Calculations on MnAuZn2 (space group I-4m2) with DFT-r2SCAN yield a bulk modulus of 112 GPa.
Calculations on LiSnP (space group No. 186) (gap: own, wavelength: 193, period: 100, width: 30, height: 150) with r2SCAN+rVV10, with independent particles yield a film's refractive index n at 193 nm of 1.03 and a film's extinction coefficient k at 193 nm of 2.44.
Calculations on Pd$_{12}$PtSb$_3$ (space group No. 123) with DFT-r2SCAN yield an interband ε2 (0.5 eV) of 93, an interband ε2 (0.75 eV) of 95, an interband ε2 (1 eV) of 72, an interband ε2 (1.25 eV) of 45, an interband ε2 (1.5 eV) of 34 and an interband ε2 (2 eV) of 31.
With r2SCAN with HSE06 band edges, we obtain for largely disordered BaTi on amorphous HfO2 (remark: a learned potential made the glass; doubtful) a hole barrier of 4.585 eV.
With GLLB-SC, we obtain for arsenopyrite FeAsS a calculated smallest direct gap of 1.376 eV. When it is measured, the band gap is 0.78 eV.
With DFT-r2SCAN, we obtain for WMo3Fe8 (space group P3m1) a magnetisation of 1.59 T and a spin polarisation at Fermi level of -1 %.
Calculations on InGa$_5$P$_5$Sb (space group No. 156) (+1.2% biaxial strain in the (0001) plane) with DFT-PBEsol (remark: without LO-TO splitting) yield a top optical phonon of 366 cm⁻¹.
Calculations on LaIn$_3$S$_6$ (space group No. 11) with r2SCAN shifted to the HSE06 gap yield a refractive index at long wavelengths of 2.71, an electronic permittivity of 7.33, a refractive index at 589 nm of 3.00, a birefringence at long wavelengths of 0.064, a birefringence at 589 nm of 0.182 and an onset of direct absorption at 1 per μm of 2.10 eV.
Calculations on AgBiS$_2$ (space group No. 15) with DFT-r2SCAN yield a calculated band gap of 0.31 eV. When AgBiS2 (phase not stated) is measured, the band gap is 0.9 eV (reflectivity).
Calculations on ilmenite-type TiSnO$_3$ (space group No. 148) with r2SCAN+rVV10 and r2SCAN yield a hole Frohlich coupling of 1.19, a hole polaron binding of 87 meV, a hole polaron mass of 0.55 m_e and a mean longitudinal polar phonon of 73 meV.
With DFT-r2SCAN, we obtain for Hf$_2$Ni (space group No. 140) a density of states within about 0.2 eV of the Fermi level of 0.863 states/eV per atom.
Calculations on amorphous Ta60Zr40 oxide with r2SCAN+rVV10 (remark: a learned potential made the glass; this method failed its lab check; its conductivities tend to be low) yield a Allen-Feldman thermal conductivity (600 K) of 0.933 W/(m K).
Calculations on K2CaMgH6 (space group Fm-3m) with r2SCAN + spin-orbit coupling yield a valence spin splitting of 0.00 meV, a valence spin splitting coefficient α of 0.00 eV Å, a conduction spin splitting of 0.00 meV and a conduction spin splitting coefficient α of 0.00 eV Å.
Calculations on Ba$_3$Hf$_2$VO$_9$ (space group No. 12) with r2SCAN+U yield a highest phonon frequency of 805 cm-1, a highest longitudinal phonon frequency at gamma of 799 cm-1, a mean phonon frequency of 294 cm-1, a Debye temperature of the mean phonon frequency of 565 K, a widest phonon gap of 66 cm-1 and a zero point energy of 54.8 meV/atom.
With r2SCAN with HSE06 band edges, we obtain for La substituting for Sr (LaSr) in SrGeO$_3$ (space group No. 2) (site 2i at 0.25 0.5 0.01) (remark: further charges may be stable) a unpaired electrons (charge +1) of 0.00 and a unpaired electrons (charge 0) of 1.
With r2SCAN+rVV10, we obtain for C7H7CoNO6 (space group C2/c) an electrons per atom (filled shells, C 2p) of 2.3, a band centre from the valence band top (filled shells, C 2p) of -6.30 eV, an electrons per atom (filled shells, O 2p) of 4.8 and a band centre from the valence band top (filled shells, O 2p) of -4.87 eV.
With r2SCAN+rVV10, we obtain for Rb$_3$TaTe$_2$Se$_2$ (space group No. 42) a volume of 38.9 Å³ per atom.
With DFT-r2SCAN, we obtain for dolomite-type SrSn(BO$_3$)$_2$ a rms displacement at 298 K (Sr, c) of 0.080 Å, a rms displacement at 298 K (Sr, perpendicular to c) of 0.091 Å, a rms displacement at 298 K (Sn, c) of 0.075 Å, a rms displacement at 298 K (Sn, perpendicular to c) of 0.060 Å, a rms displacement at 298 K (B, c) of 0.085 Å and a rms displacement at 298 K (B, perpendicular to c) of 0.071 Å.
Calculations on TiTa2Mo (space group F-43m) with DFT-PBEsol (remark: without LO-TO splitting) yield a top optical phonon of 230 cm⁻¹.
With TM, we obtain for LaAuGe (space group No. 194) a density of states within about 0.2 eV of the Fermi level of 0.564 states/eV per atom.
With r2SCAN+rVV10, we obtain for Rb2AuI (space group R-3m) a nearest neighbours (Rb–Au) of 3.47 Å and a nearest neighbours (Rb–I) of 3.62 Å.
Calculations on Rb$_2$TlPuSe$_4$ (space group No. 10) with r2SCAN+rVV10 yield a net moment of 0.58 μB per atom.
With r2SCAN with HSE06 band edges, we obtain for a native Y interstitial ($\mathrm{Y_{i}}$) in YAP (YAlO$_3$) (in the growth that favours it most) a formation energy with Fermi level at valence band top (charge -3) of 33.70 eV.
With DFT-HSE06, we obtain for TbFeO$_3$ (space group No. 62) (on the r2SCAN structure) (remark: on the structure from r²SCAN, of the electrons alone, at long wavelengths) a refractive index of 2.24 and a birefringence of 0.0478.